Computed values

DFT (r2SCAN) gives C7ScY12 (R-3, no. 148) a compression modulus of 74 GPa.
r²SCAN+rVV10 gives C12H16FNO4 (P-1, no. 2) a compression modulus of 14 GPa.
DFT (r2SCAN) predicts that Cs3H5Mn (I4/mcm, no. 140) has a compression modulus of 12 GPa.
PET-OMat-S (machine-learned potential) gives NZr4 (Pm-3m, no. 221) a compression modulus of 129 GPa.
DFT (r2SCAN) gives Al3Sc4Zn (Im-3m, no. 229) a compression modulus of 82 GPa.
r²SCAN+rVV10 gives CsS2Yb (R-3m, no. 166) a compression modulus of 45 GPa.
DFT (r2SCAN) gives Zr3CoIn (C2/m) a compression modulus of 101 GPa.
DFT (r2SCAN) predicts that GaGe3Pt4Sr2 (P-4m2, no. 115) has a compression modulus of 110 GPa.
DFT (r2SCAN) gives MgTe (Fm-3m) a compression modulus of 50 GPa.
MACE-MPA-0 (machine-learned potential) predicts that BiSbSc3Te (C2, no. 5) has a compression modulus of 61 GPa.
PET-OMat-S (machine-learned potential) gives NiPdSiSr (P-3m1, no. 164) a compression modulus of 71 GPa.
r²SCAN+rVV10 gives AlCdSbSe (Pmn21, no. 31) a compression modulus of 53 GPa.